[DFT (r2SCAN)] U3Fe4Ge4 (space group Immm), (100) surface, ending in U3Fe4Ge4 over U3Fe4Ge4: outward relaxation of surface Ge atoms relative to the slab center = 0.10 Å, outward relaxation of surface Fe atoms relative to the slab center = -0.18 Å, outward relaxation of surface U atoms relative to the slab center = -0.05 Å
[DFT (r2SCAN)] Sr3W2N6 (space group I4/mmm): strontium 4d density of states at the Fermi energy per eV per strontium atom = 0.023, tungsten 5d density of states at the Fermi energy per eV per tungsten atom = 0.083, nitrogen 2p density of states at the Fermi energy per eV per nitrogen atom = 0.14
[DFT (r2SCAN)] ScHf₂Ni₃ (space group P4/mmm): Hf quadrupolar coupling constant C_Q (absolute value) = 384 MHz, maximum hafnium nuclear quadrupole resonance (NQR) frequency = 82.4 MHz
[GFN1-xTB (tight binding)] InAl₅P₅Sb (space group Cm): elastic Debye temperature θ_D = 366.3 K